Computed values

rVV10 predicts that NaTaOCl4 (#5) (-1.6% (100) biaxial strain) has a lowest zone-center optical phonon frequency (negative if imaginary) of 31.63 cm^-1.

HSE06 predicts that TaNb2W4Ru (R-3m) has a lowest zone-center optical phonon frequency (negative if imaginary) of 125.6 cm^-1.

rVV10 predicts that Se5S3 (#1) (under 2 GPa) has a lowest zone-center optical phonon frequency (negative if imaginary) of 30.77 cm^-1.

r2SCAN gives MgAu2SiS4 (I-42m) a lowest zone-center optical phonon frequency (negative if imaginary) of -54.68 cm^-1.

HSE06 predicts that TiRu2RhAl2 intermetallic (#65) (+1.2% uniaxial deformation along [010]) has a lowest zone-center optical phonon frequency (negative if imaginary) of 140.4 cm^-1.

SevenNet-0+D3(BJ) (machine-learned potential) predicts that tungsten molybdenum sulfide (W2Mo3S10) (#8) has a lowest zone-center optical phonon frequency (negative if imaginary) of 49.09 cm^-1.

r2SCAN predicts that MgZrZn (P4/nmm) (+2.4% biaxial strain in the (001) plane) has a lowest zone-center optical phonon frequency (negative if imaginary) of 79.20 cm^-1.

LDA gives tantalum ditelluride (TaTe2) (#160) a lowest zone-center optical phonon frequency (negative if imaginary) of 103.5 cm^-1.